Computed values

Pt3CuAl4 in Pmmm; r²SCAN (remark: doubtful: two programs disagree under PBEsol); refractive index at 193 nm 1.861